| Compound | Space group | Method | Remark | Magnetic moment [μB/formula unit] |
|---|---|---|---|---|
| TaMnGe | P-62m | PBEsol | - | 0.68 |
| VAsH | Cmmm | r2SCAN | not the ground state | 0.63 |
| Y₂VPt₃Ge₄ | P-4m2 | r2SCAN | - | 0.00 |
| Bi₃O₂SeSCl | P4/nmm | r2SCAN+rVV10 | - | 0.00 |
| NaBeAs | P4/nmm | HSE06 | - | 0.00 |
| Nb2Co21B6 | Fm-3m | r2SCAN | - | 24.98 |
| CaRh₄As₃ | P4/mmm | r2SCAN | - | 0.00 |
| Cu₂MgHfSe₄ | Pm | r2SCAN | - | 0.00 |
| B2 MnNi | Pm-3m | r2SCAN | - | 4.81 |
| IrCuGa₂ | Cmme | r2SCAN | - | 0.00 |
| Cs₄LiSnWO₃F₉ | R3m | r2SCAN | - | 0.00 |
| β-MgMoO4 | C2/m | r2SCAN | - | 0.00 |
| MnCoSn₂O₆ | R3 | PBE | another spin order may be lower | 1.94 |
| La₂YThN₄ | Imma | r2SCAN | - | 0.00 |
| KSbO3 | R-3 | rev-vdW-DF2 | - | 0.00 |
| thorium selenite | P2₁/c | r2SCAN | - | 0.00 |
| Mn₄Pt₂CuAg | C222 | r2SCAN | not the ground state | 17.16 |
| Ba₃CuGe₅ | P-62m | r2SCAN+rVV10 | - | 0.00 |
| Ca₂CoSi₂ | C2/m | r2SCAN | - | 0.00 |
| 1T-chromium diselenide | - | r2SCAN+rVV10 | - | 2.31 |
| rhombohedral CsGeCl3 | R3m | r2SCAN+rVV10 | - | 0.00 |
| BaEuH₂Br₂ | P4mm | r2SCAN | - | 0.00 |
| Co₃PtNi₂ | P3m1 | PBEsol | another spin order may be lower | 6.76 |
| Sc₂TiSe₄ | Cmmm | HISS | another spin order may be lower | 1.53 |
| V₂Cr₂Al | R-3m | r2SCAN | - | 0.00 |
| FeNiSb₄ | P2/m | r2SCAN | - | 0.00 |
| Pb4InTe5 | I4/mmm | r2SCAN+rVV10 | - | 0.00 |
| CaMg₂₆Se₂₇ | Fm-3m | r2SCANh | - | 0.00 |
| Fe₂Co₅Ge | Pbam | HISS | - | 15.19 |
| YZr₄N₆ | Cmcm | r2SCAN | - | 0.00 |
| In2(O2)F6 | Fmmm | r2SCAN+rVV10 | - | 1.0 |
| Zr₆FeTe₂ | P-62m | r2SCAN | - | 1.31 |